DFT results

DFT (r2SCAN) predicts that the Gd-Co-Ga compound GdCoGa2 in Cmmm, no. 65 has a vibrational entropy at 50 K of 17.2 J/(mol K), a vibrational entropy at 100 K of 53.6 J/(mol K), a vibrational entropy at 200 K of 109.6 J/(mol K), a vibrational entropy at 298 K of 146.4 J/(mol K), a vibrational entropy at 600 K of 214.4 J/(mol K) and a vibrational entropy at 1000 K of 264.8 J/(mol K).
DFT (r2SCAN) gives Cu2CdSiS4 in Pmn21 a vibrational entropy at 50 K of 30.4 J/(mol K), a vibrational entropy at 100 K of 83.2 J/(mol K), a vibrational entropy at 200 K of 173.6 J/(mol K), a vibrational entropy at 298 K of 240.0 J/(mol K), a vibrational entropy at 600 K of 370.4 J/(mol K) and a vibrational entropy at 1000 K of 469.6 J/(mol K).
DFT (r2SCAN) predicts that Sr2Zn2Sb2O in P63/mmc, no. 194 has a vibrational entropy at 50 K of 34.3 J/(mol K), a vibrational entropy at 100 K of 100.1 J/(mol K), a vibrational entropy at 200 K of 197.4 J/(mol K), a vibrational entropy at 298 K of 261.1 J/(mol K), a vibrational entropy at 600 K of 379.4 J/(mol K) and a vibrational entropy at 1000 K of 468.3 J/(mol K).
r²SCAN+U predicts that PdCrO2 in R-3m has a vibrational entropy at 50 K of 4.4 J/(mol K), a vibrational entropy at 100 K of 17.2 J/(mol K), a vibrational entropy at 200 K of 46.0 J/(mol K), a vibrational entropy at 298 K of 72.0 J/(mol K), a vibrational entropy at 600 K of 130.4 J/(mol K) and a vibrational entropy at 1000 K of 178.8 J/(mol K).
DFT (r2SCAN) predicts that Cu3AsSe2S2 in C2, no. 5 has a vibrational entropy at 50 K of 36.0 J/(mol K), a vibrational entropy at 100 K of 100.8 J/(mol K), a vibrational entropy at 200 K of 206.4 J/(mol K), a vibrational entropy at 298 K of 278.4 J/(mol K), a vibrational entropy at 600 K of 412.8 J/(mol K) and a vibrational entropy at 1000 K of 513.6 J/(mol K).
DFT (r2SCAN) gives C14 Laves phase KAu2 in P63/mmc a vibrational entropy at 50 K of 29.1 J/(mol K), a vibrational entropy at 100 K of 66.6 J/(mol K), a vibrational entropy at 200 K of 114.0 J/(mol K), a vibrational entropy at 298 K of 142.8 J/(mol K), a vibrational entropy at 600 K of 194.7 J/(mol K) and a vibrational entropy at 1000 K of 232.8 J/(mol K).
DFT (r2SCAN) predicts that scandium rhodium silicide (ScRhSi2) in Pnma, no. 62 has a vibrational entropy at 50 K of 3.6 J/(mol K), a vibrational entropy at 100 K of 21.2 J/(mol K), a vibrational entropy at 200 K of 62.4 J/(mol K), a vibrational entropy at 298 K of 95.2 J/(mol K), a vibrational entropy at 600 K of 160.0 J/(mol K) and a vibrational entropy at 1000 K of 210.0 J/(mol K).
DFT (r2SCAN) gives sodium calcium lanthanum hydride (NaCaLaH6) in P3, no. 143 a vibrational entropy at 50 K of 14.4 J/(mol K), a vibrational entropy at 100 K of 43.2 J/(mol K), a vibrational entropy at 200 K of 90.0 J/(mol K), a vibrational entropy at 298 K of 130.5 J/(mol K), a vibrational entropy at 600 K of 236.7 J/(mol K) and a vibrational entropy at 1000 K of 336.6 J/(mol K).
r²SCAN+U predicts that titanium tantalum vanadium oxide (TiTaV2O6) in P1, no. 1 has a vibrational entropy at 50 K of 7 J/(mol K), a vibrational entropy at 100 K of 34 J/(mol K), a vibrational entropy at 200 K of 108 J/(mol K), a vibrational entropy at 298 K of 176 J/(mol K), a vibrational entropy at 600 K of 326 J/(mol K) and a vibrational entropy at 1000 K of 447 J/(mol K).
DFT (r2SCAN) gives SrGe2F6 in C2/c a vibrational entropy at 50 K of 47.7 J/(mol K), a vibrational entropy at 100 K of 111.6 J/(mol K), a vibrational entropy at 200 K of 214.2 J/(mol K), a vibrational entropy at 298 K of 288.0 J/(mol K), a vibrational entropy at 600 K of 434.7 J/(mol K) and a vibrational entropy at 1000 K of 546.3 J/(mol K).
r²SCAN+rVV10 gives gold sulfide (AuS) in C2/m, no. 12 a vibrational entropy at 50 K of 13.8 J/(mol K), a vibrational entropy at 100 K of 29.4 J/(mol K), a vibrational entropy at 200 K of 53.4 J/(mol K), a vibrational entropy at 298 K of 70.6 J/(mol K), a vibrational entropy at 600 K of 103.8 J/(mol K) and a vibrational entropy at 1000 K of 128.8 J/(mol K).
DFT (r2SCAN) predicts that tantalum boride (Ta3B4) in Immm, no. 71 has a vibrational entropy at 50 K of 4.9 J/(mol K), a vibrational entropy at 100 K of 28.0 J/(mol K), a vibrational entropy at 200 K of 75.6 J/(mol K), a vibrational entropy at 298 K of 119.0 J/(mol K), a vibrational entropy at 600 K of 218.4 J/(mol K) and a vibrational entropy at 1000 K of 302.4 J/(mol K).
DFT (r2SCAN) gives the Co-Pt compound Co3Pt5 in Cmmm, no. 65 a vibrational entropy at 50 K of 29.6 J/(mol K), a vibrational entropy at 100 K of 101.6 J/(mol K), a vibrational entropy at 200 K of 214.4 J/(mol K), a vibrational entropy at 298 K of 289.6 J/(mol K), a vibrational entropy at 600 K of 425.6 J/(mol K) and a vibrational entropy at 1000 K of 526.4 J/(mol K).
r²SCAN+U+rVV10 predicts that thallium manganese chloride (Tl2Mn3Cl8) in C2/m, no. 12 has a vibrational entropy at 50 K of 98 J/(mol K), a vibrational entropy at 100 K of 224 J/(mol K), a vibrational entropy at 200 K of 408 J/(mol K), a vibrational entropy at 298 K of 530 J/(mol K), a vibrational entropy at 600 K of 751 J/(mol K) and a vibrational entropy at 1000 K of 915 J/(mol K).
DFT (r2SCAN) predicts that CsCl-type MgPd in Pm-3m has a vibrational entropy at 50 K of 6.8 J/(mol K), a vibrational entropy at 100 K of 21.6 J/(mol K), a vibrational entropy at 200 K of 47.2 J/(mol K), a vibrational entropy at 298 K of 65.0 J/(mol K), a vibrational entropy at 600 K of 98.4 J/(mol K) and a vibrational entropy at 1000 K of 123.6 J/(mol K).
r²SCAN+U gives MgFeTeO6 in P312, no. 149 a vibrational entropy at 100 K of 29.7 J/(mol K), a vibrational entropy at 200 K of 90.0 J/(mol K), a vibrational entropy at 298 K of 147.6 J/(mol K), a vibrational entropy at 600 K of 278.1 J/(mol K) and a vibrational entropy at 1000 K of 387.0 J/(mol K).
r²SCAN+rVV10 gives ordered InAs0.75P0.25 in P-43m, no. 215 a vibrational entropy at 50 K of 11.6 J/(mol K), a vibrational entropy at 100 K of 28.6 J/(mol K), a vibrational entropy at 200 K of 55.2 J/(mol K), a vibrational entropy at 298 K of 73.4 J/(mol K), a vibrational entropy at 600 K of 107.0 J/(mol K) and a vibrational entropy at 1000 K of 132.4 J/(mol K).
DFT (r2SCAN) gives Rb2Al2Si3O10 in Fdd2, no. 43 a vibrational entropy at 50 K of 46 J/(mol K), a vibrational entropy at 100 K of 114 J/(mol K), a vibrational entropy at 200 K of 233 J/(mol K), a vibrational entropy at 298 K of 332 J/(mol K), a vibrational entropy at 600 K of 561 J/(mol K) and a vibrational entropy at 1000 K of 758 J/(mol K).
DFT (r2SCAN) predicts that Al4B6O15 in R3 has a vibrational entropy at 50 K of 5 J/(mol K), a vibrational entropy at 100 K of 35 J/(mol K), a vibrational entropy at 200 K of 138 J/(mol K), a vibrational entropy at 298 K of 250 J/(mol K), a vibrational entropy at 600 K of 545 J/(mol K) and a vibrational entropy at 1000 K of 822 J/(mol K).
DFT (r2SCAN) predicts that copper zinc tin sulfide (Cu2ZnSnS4) in P-42m, no. 111 has a vibrational entropy at 50 K of 30.4 J/(mol K), a vibrational entropy at 100 K of 87.2 J/(mol K), a vibrational entropy at 200 K of 184.0 J/(mol K), a vibrational entropy at 298 K of 253.6 J/(mol K), a vibrational entropy at 600 K of 386.4 J/(mol K) and a vibrational entropy at 1000 K of 486.4 J/(mol K).
r²SCAN+rVV10 predicts that potassium protactinium arsenide (KPaAs2) in R-3m, no. 166 has a vibrational entropy at 50 K of 20.0 J/(mol K), a vibrational entropy at 100 K of 60.0 J/(mol K), a vibrational entropy at 200 K of 118.8 J/(mol K), a vibrational entropy at 298 K of 156.4 J/(mol K), a vibrational entropy at 600 K of 224.8 J/(mol K) and a vibrational entropy at 1000 K of 275.6 J/(mol K).
r²SCAN+rVV10 gives Cd2ZnSe2S in Cmc21, no. 36 a vibrational entropy at 50 K of 39.6 J/(mol K), a vibrational entropy at 100 K of 93.6 J/(mol K), a vibrational entropy at 200 K of 175.8 J/(mol K), a vibrational entropy at 298 K of 231.0 J/(mol K), a vibrational entropy at 600 K of 332.4 J/(mol K) and a vibrational entropy at 1000 K of 408.0 J/(mol K).
DFT (r2SCAN) gives L12 YPd3 in Pm-3m a vibrational entropy at 50 K of 17.2 J/(mol K), a vibrational entropy at 100 K of 58.0 J/(mol K), a vibrational entropy at 200 K of 117.2 J/(mol K), a vibrational entropy at 298 K of 154.8 J/(mol K), a vibrational entropy at 600 K of 223.6 J/(mol K) and a vibrational entropy at 1000 K of 274.4 J/(mol K).
DFT (r2SCAN) predicts that yttrium silver oxide (YAgO3) in Pbcm, no. 57 has a vibrational entropy at 50 K of 7.5 J/(mol K), a vibrational entropy at 100 K of 28.5 J/(mol K), a vibrational entropy at 200 K of 72.0 J/(mol K), a vibrational entropy at 298 K of 108.5 J/(mol K), a vibrational entropy at 600 K of 185.0 J/(mol K) and a vibrational entropy at 1000 K of 246.0 J/(mol K).
DFT (r2SCAN) predicts that CaZnF4 in I41/a has a vibrational entropy at 50 K of 12.6 J/(mol K), a vibrational entropy at 100 K of 43.8 J/(mol K), a vibrational entropy at 200 K of 105.6 J/(mol K), a vibrational entropy at 298 K of 153.6 J/(mol K), a vibrational entropy at 600 K of 250.2 J/(mol K) and a vibrational entropy at 1000 K of 324.6 J/(mol K).
DFT (r2SCAN) predicts that Li4Ca2MgSi2N6 in C2/m, no. 12 has a vibrational entropy at 50 K of 6 J/(mol K), a vibrational entropy at 100 K of 32 J/(mol K), a vibrational entropy at 200 K of 117 J/(mol K), a vibrational entropy at 298 K of 206 J/(mol K), a vibrational entropy at 600 K of 417 J/(mol K) and a vibrational entropy at 1000 K of 596 J/(mol K).
r²SCAN+U predicts that cesium cobalt oxide (Cs2CoO3) in Cmce, no. 64 has a vibrational entropy at 50 K of 35.4 J/(mol K), a vibrational entropy at 100 K of 81.6 J/(mol K), a vibrational entropy at 200 K of 150.0 J/(mol K), a vibrational entropy at 298 K of 198.6 J/(mol K), a vibrational entropy at 600 K of 294.0 J/(mol K) and a vibrational entropy at 1000 K of 367.8 J/(mol K).
DFT (r2SCAN) gives calcium yttrium bismuth oxide (Ca2YBiO6) in R3, no. 146 a vibrational entropy at 50 K of 12 J/(mol K), a vibrational entropy at 100 K of 49 J/(mol K), a vibrational entropy at 200 K of 137 J/(mol K), a vibrational entropy at 298 K of 211 J/(mol K), a vibrational entropy at 600 K of 367 J/(mol K) and a vibrational entropy at 1000 K of 490 J/(mol K).
r²SCAN+U gives CaFe2Sb2(PO4)6 in R-3, no. 148 a vibrational entropy at 50 K of 35 J/(mol K), a vibrational entropy at 100 K of 130 J/(mol K), a vibrational entropy at 200 K of 354 J/(mol K), a vibrational entropy at 298 K of 553 J/(mol K), a vibrational entropy at 600 K of 1018 J/(mol K) and a vibrational entropy at 1000 K of 1421 J/(mol K).
DFT (r2SCAN) predicts that hafnium vanadium silicide (HfVSi) in P4/nmm, no. 129 has a vibrational entropy at 50 K of 4.8 J/(mol K), a vibrational entropy at 100 K of 20.1 J/(mol K), a vibrational entropy at 200 K of 51.6 J/(mol K), a vibrational entropy at 298 K of 76.2 J/(mol K), a vibrational entropy at 600 K of 125.1 J/(mol K) and a vibrational entropy at 1000 K of 162.3 J/(mol K).
DFT (r2SCAN) predicts that magnesium rhodium tin oxide (MgRh2SnO6) in R3, no. 146 has a vibrational entropy at 50 K of 6 J/(mol K), a vibrational entropy at 100 K of 29 J/(mol K), a vibrational entropy at 200 K of 94 J/(mol K), a vibrational entropy at 298 K of 157 J/(mol K), a vibrational entropy at 600 K of 304 J/(mol K) and a vibrational entropy at 1000 K of 424 J/(mol K).
DFT (r2SCAN) predicts that Mg2ZnN2 in I4/mmm has a vibrational entropy at 50 K of 4.0 J/(mol K), a vibrational entropy at 100 K of 19.5 J/(mol K), a vibrational entropy at 200 K of 58.5 J/(mol K), a vibrational entropy at 298 K of 93.5 J/(mol K), a vibrational entropy at 600 K of 169.0 J/(mol K) and a vibrational entropy at 1000 K of 229.5 J/(mol K).